Computed values

With HSE, we obtain for MnGe4Se5 (Immm, orthorhombic) (remark: doubtful: it includes the strain energy of another functional's geometry) a formation energy per atom of -0.3 eV atom⁻¹.